According to lab measurements, NbH2 (fluorite, Fm-3m, Z = 4, 298 K) has a unit cell volume of 95.19 Å³.